Calculated properties

## WCoPt₂ intermetallic (I4/mmm), (100) facet, 7.5 Å thick film
DFT-r2SCAN results
total magnetic moment per atom: 0.4 Bohr magnetons per atom